Compound; Symmetry; Case; Method; Remark; Result
triclinic C15H14O2S; P-1; -; r2SCAN+rVV10; -; "number of electrons in occupied 2p states per C atom 2.8; mean energy of the filled carbon 2p states measured from the valence band edge -5.04 eV; number of electrons in occupied 1s states per H atom 0.6; mean energy of the filled hydrogen 1s states measured from the valence band edge -5.80 eV; number of electrons in occupied 2p states per O atom 4.6; mean energy of the filled oxygen 2p states measured from the valence band edge -4.22 eV"
CsErSiS4; P212121; -; r2SCAN+rVV10 and r2SCAN; signs depend on the cell's orientation; "piezoelectric stress constant (e14) 0.01 C/m²; piezoelectric stress constant (e25) 0.02 C/m²; piezoelectric stress constant (e36) -0.04 C/m²"
Mg5Se4S; Immm; S vacancy; r2SCAN with HSE06 band edges; further charges may be stable; "no-phonon line energy for hole trapping by the defect in charge state +1 1.98 eV; structural relaxation energy after a defect of charge +1 captures a hole 0.74 eV; avg. phonon energy (h⁺ capture at q = +1) 29 meV; Huang–Rhys factor S (lower bound, hole capture, q = +1) 25.3; classical barrier for nonradiative hole capture in charge state +1 0.52 eV; E_em (radiative h⁺ capture, initial charge +1) 1.24 eV"
FrP3O8; P-3; -; r²SCAN; -; "shear modulus μ 41.4 GPa; E-modulus 98.1 GPa; negative ratio of transverse to axial strain 0.19; density 4.32 g/cm^3; bulk modulus B 48.8 GPa; A^U 1.3"
monoclinic Au3Sn2Si; C2/c; -; r²SCAN; -; "reflectivity at 450 nm 57 %; reflectivity at 550 nm 62 %; reflectivity at 633 nm 64 %; reflectivity at 650 nm 64 %"
tetragonal CsKCaH4; I4mm; -; PBEsol; -; Debye temperature (elastic) 263.4 K
triclinic Sr4Hf3GeO12; P-1; -; HSE06; -; calculated energy gap 5.88 eV
rhombohedral CsTe2O6; R-3m; at a temperature of 600 K; r²SCAN; -; "phonon frequency below which 50% of the heat is carried 75 cm⁻¹; phonon frequency below which 90% of the heat is carried 405 cm⁻¹"